With r2SCAN, we obtain for SrAuAl3 in I4mm a volume of the unit cell of 214.0 Å³, a number of formula units Z of 2 and a volume per atom of 21.40 Å³.
With PBEsol, we obtain for TiTa in Pmmn a volume of the unit cell (Z = 2) of 69.04 Å³.
With r²SCAN+D3(BJ), we obtain for H6O2ICl in R3m a volume of the unit cell (hexagonal axes) of 412.5 Å³ and a number of atoms in the cell of 30.
Calculations on CsCl-type RhIn in Pm-3m with LDA yield a volume of the unit cell (2 atoms) of 31.70 Å³ and a volume per atom of 15.85 Å³.
With HSE06+D3, we obtain for W2TeSe3 in P-6m2 a volume of the unit cell of 238.8 Å³ and a number of formula units Z of 2.
With rev-vdW-DF2, we obtain for ZnIn2S4 in P63mc a volume of the unit cell of 323.9 Å³ and a number of atoms in the cell of 14.
With MACE-MPA-0 (machine-learned potential), we obtain for Pb2SeTe in P3m1 a volume of the unit cell of 165.8 Å³ and a number of formula units Z of 1.
Calculations on Nb12IrSn3 in Pmmm with r2SCAN yield a volume of the unit cell (Z = 1) of 291.4 Å³.